DFT results

Y$_{3}$Tl (space group Pm$\bar{3}$m) by LDA → volume of the unit cell (4 atoms) 105.0 Å³
Na2CN2 (space group C2/m) by sX-LDA → cell volume V (10 atoms) 120.8 Å³, volume per atom 12.08 Å³